Calculated properties

| Compound | Symmetry | Theory | Remark | Hole effective mass (harmonic mean over directions) [m_0] |
|---|---|---|---|---|
| La2SeO5 | Aem2 | rVV10 | doubtful | 2.726 |